Task: estimate the DFT (r2SCAN) result for Ni5Pt7 in P-1.
Answer: distance to the convex hull 45 meV per atom, E_coh per atom 5.34 eV/atom, density of states at the Fermi level 0.95 per eV per atom, unenhanced Sommerfeld coefficient γ 26.8 mJ/(mol K²), crystal density 16.86 g cm⁻³ and E_form (SOC) -0.077 eV/atom

Task: estimate the DFT (r2SCAN) result for YScInAl in F-43m.
Answer: distance to the convex hull 95 meV per atom, E_coh per atom 4.00 eV/atom, density of states at the Fermi level 0.45 per eV per atom, unenhanced Sommerfeld coefficient γ 4.28 mJ/(mol K²) and crystal density 5.00 g cm⁻³

Q: What does DFT (r2SCAN) give for Mg17Ga12 in I-43m?
A: The distance to the convex hull is 52 meV per atom, the E_coh per atom is 2.29 eV/atom, the density of states at the Fermi level is 0.32 per eV per atom, the unenhanced Sommerfeld coefficient γ is 21.8 mJ/(mol K²) and the crystal density is 3.72 g cm⁻³.

Task: estimate the r2SCAN+rVV10 result for Sr2Pd2Bi in Immm.
Answer: distance to the convex hull 58 meV per atom, E_coh per atom 3.84 eV/atom, density of states at the Fermi level 0.43 per eV per atom, unenhanced Sommerfeld coefficient γ 5.10 mJ/(mol K²), crystal density 7.71 g cm⁻³ and E_form (SOC) -0.753 eV/atom

Task: estimate the DFT (r2SCAN) result for Mg4Ag2In in R-3m.
Answer: distance to the convex hull 66 meV per atom, E_coh per atom 2.25 eV/atom, density of states at the Fermi level 0.33 per eV per atom, unenhanced Sommerfeld coefficient γ 5.46 mJ/(mol K²) and crystal density 4.86 g cm⁻³

Task: estimate the DFT (r2SCAN) result for Tb2Co3Si5 in Ibam.
Answer: distance to the convex hull 0.0 meV per atom, density of states at the Fermi level 0.46 per eV per atom, unenhanced Sommerfeld coefficient γ 10.8 mJ/(mol K²), crystal density 7.17 g cm⁻³ and total mag. moment w/o 4f contribution 0.62 μB per formula unit

Task: estimate the DFT (r2SCAN) result for Y5Pd2As in I4/mcm.
Answer: distance to the convex hull 76 meV per atom, E_coh per atom 4.81 eV/atom, density of states at the Fermi level 0.53 per eV per atom, unenhanced Sommerfeld coefficient γ 9.92 mJ/(mol K²) and crystal density 6.19 g cm⁻³

Task: estimate the DFT (r2SCAN) result for BaIr2As2 in C2/c.
Answer: distance to the convex hull 24 meV per atom, E_coh per atom 5.13 eV/atom, density of states at the Fermi level 0.30 per eV per atom, unenhanced Sommerfeld coefficient γ 3.60 mJ/(mol K²), crystal density 10.01 g cm⁻³ and E_form (SOC) -0.716 eV/atom